First-principles data

Formula & Symmetry & System & Theory & Remark & Result \\
\hline
Ba$_3$Mn$_2$TiO$_9$ & P6$_3$/mmc, #194 & - & r2SCAN+U & - & ab-plane effective electron mass 13 m_e; conduction-band effective mass along c 12 m_e \\
Pd$_{14}$CuSb & Amm2, #38 & - & r2SCAN & - & average Pd Bader charge -0.07 e; average Cu Bader charge 0.28 e; average Sb Bader charge 0.71 e \\
K$_3$NaNb$_4$O$_{12}$ & Im$\bar{3}$m, #229 & - & DD-PBE0 & - & calculated lowest direct bandgap 2.848 eV \\
GeO & Pca21 & Cl on O's site, in the growth that favours it most & r2SCAN+rVV10 with HSE06 band edges & further charges may be stable & formation energy E$_f$ of the defect with charge +1 for a Fermi level at the top of the valence band 0.57 eV; formation energy E$_f$ of the defect with charge 0 for a Fermi level at the top of the valence band 2.20 eV; formation energy E$_f$ of the defect with charge -1 for a Fermi level at the top of the valence band 3.79 eV \\
NbF$_4$ & I4/mmm, #139 & - & LDA (VWN) & - & D(E) averaged from about 0.4 eV below to about 0.4 eV above E$_F$ 0.630 states/eV per atom \\
Fr$_2$BaSrF$_6$ & Fm$\bar{3}$m, #225 & - & PBEsol & - & lowest zone-center optical phonon frequency (negative if imaginary) -71.82 cm⁻¹ \\
SiSeS & C2/m, #12 & - & r2SCAN+rVV10 & - & E$_{form}$ -0.61 eV per atom \\
C$_{11}$H$_{14}$N$_2$O$_6$S & P2$_1$, #4 & - & r2SCAN+rVV10 & - & calculated band gap 3.90 eV \\
SrSi$_4$O$_9$ & C2, #5 & - & MACE-MPA-0 (machine-learned potential) & - & lowest zone-center optical phonon frequency (negative if imaginary) 70.30 cm⁻¹ \\
Na$_3$PtPu$_3$S$_8$ & R$\bar{3}$m, #166 & - & r2SCAN & - & V/N 24.1 Å3/atom \\
Nb$_6$RhAu & Pm$\bar{3}$, #200 & - & r2SCAN, from the optical spectrum & - & free-carrier plasma energy 2.96 eV \\
YLuTa2O8 & C2 & Mo substituting for Ta (site 1 of 2), 1 in 4 & r2SCAN & - & calculated widest gap in the density of states around E$_F$ 2.317 eV; calculated HOMO-LUMO gap 0.717 eV \\
Ag$_2$PtI$_3$Br & Amm2, #38 & - & r2SCAN & - & lowest zone-center optical phonon frequency (negative if imaginary) -60.45 cm⁻¹ \\
amorphous Ge38Te62 & - & - & r2SCAN+D3 & a learned potential made the glass & calculated E$_g$ (without band tails) 0.869 eV \\
Au8In2Si & Cm & - & r2SCAN & - & bare plasma frequency ω$_{pl}$ 4.87 eV; root-mean-square Fermi velocity 7.95 ×10⁵ m/s; ρ$_{0λ}$ product 17.8 ×10⁻¹⁶ Ω m²; ω$_p$,min 4.54 eV; Drude plasma energy (maximum over directions) 5.26 eV; best-axis ρλ 15.6 ×10⁻¹⁶ Ω m² \\
HgPdF$_4$ & P2$_1$/c, #14 & - & r2SCAN & - & n-type DOS effective mass 0.55 m_e; 300 K effective density of conduction-band states N$_C$ 1e+19 cm⁻³; energy separation to the next conduction band of the same spin 1.12 eV; hole effective mass m$_h$* 3.3 m_e; effective hole mass for density of states calculations 4.1 m_e; effective density of states in the valence band at 300 K 2.1e+20 cm⁻³ \\